Calculated properties

Sr3Au2Ge4 (C2/m) / r²SCAN / unit cell volume: 456.7 Å³ / number of formula units Z: 2
cubic zirconium mononitride / r²SCAN / unit cell volume (8 atoms): 96.55 Å³
β-pyrochlore KOs2O6 / optB86b-vdW / unit cell volume: 1040 Å³ / number of atoms in the cell: 72
Mn3Zn2Ga (P4/mmm) / GGA-PBE / unit cell volume: 80.94 Å³ / number of atoms in the cell: 6
ZrTiPd2 (P4/mmm) / MS-PBEl / unit cell volume: 68.12 Å³ / number of atoms in the cell: 4
n = 3 Ruddlesden-Popper Ca4Ti3O10 / HSE / unit cell volume: 790.2 Å³ / number of formula units Z: 4
KNaAl2Si2 (P4mm) / MACE-MPA-0 (machine-learned potential) / unit cell volume: 137.4 Å³ / number of atoms in the cell: 6 / volume per atom: 22.90 Å³
NiPtAg4Cu10 (Pm) / EAM (force field) / unit cell volume (16 atoms): 216.1 Å³
Hf3Ru2Au (P4/mmm) / r²SCAN / unit cell volume (Z = 1): 106.5 Å³
CaPS2Br (C2/m) / r2SCAN+D3(BJ) / unit cell volume (Z = 4): 498.4 Å³ / volume per atom: 24.92 Å³
InGaAs2 (Aem2) / MACE-MPA-0 (machine-learned potential) / unit cell volume: 853.9 Å³ / number of formula units Z: 8
Rb2KTeH (P4/mmm) / LDA / unit cell volume (5 atoms): 152.7 Å³
Li8TeSe3O16 (P2) / GGA-PBEsol / unit cell volume: 281.5 Å³ / number of formula units Z: 1
Ca5V2O10 (P21/c) / r2SCAN+U / unit cell volume: 513.4 Å³ / number of atoms in the cell: 34
C13H16Ru (P-1) / vdW-DF3-opt2 (remark: doubtful: the cell isn't fully relaxed) / unit cell volume (60 atoms): 488.9 Å³ / volume per atom: 8.148 Å³
InGaS3 (P63/mmc) / optB88-vdW / unit cell volume (10 atoms): 219.2 Å³
CaV2GeO6 (Cc) / PBE+U / unit cell volume: 503.6 Å³ / number of formula units Z: 4
Ni2PtIrO8 (Cmmm) / r2SCAN+U / unit cell volume: 249.8 Å³ / number of atoms in the cell: 24 / volume per atom: 10.41 Å³
PtP2H2 (Fd-3m) / r2SCAN+rVV10 / unit cell volume (Z = 16): 1168 Å³ / volume per atom: 14.60 Å³
D03 Ta3W / PET-OMat-S (machine-learned potential) / unit cell volume (Z = 4): 282.4 Å³
Pd5AuInSb (Amm2) / LDA / unit cell volume: 253.3 Å³ / number of atoms in the cell: 16
AgTaO3 (P-62m) / r²SCAN / unit cell volume: 286.4 Å³ / number of formula units Z: 4
In3AsP2 (Imm2) / r2SCANh / unit cell volume: 316.9 Å³ / number of formula units Z: 2
Ni2AuAgSn4 (P2/m) / PET-OMat-S (machine-learned potential) / unit cell volume (Z = 1): 162.2 Å³